{"formula": "LaAs2O4I", "sg": "P4/mmm", "xc": "r2SCAN-L", "unit-cell volume (8 atoms) [Å³]": 133.9}